Calculated properties

According to r²SCAN+rVV10, the (20-1) surface of GaS (C2/m) has a γ_surf of 0.13 J/m2.
According to r²SCAN+U, Rb3K3PuI8 (R-3m) has a nearest-neighbour Pu–I distance of 3.28 Å, a nearest-neighbour K–I distance of 3.55 Å and a nearest-neighbour Rb–I distance of 3.67 Å.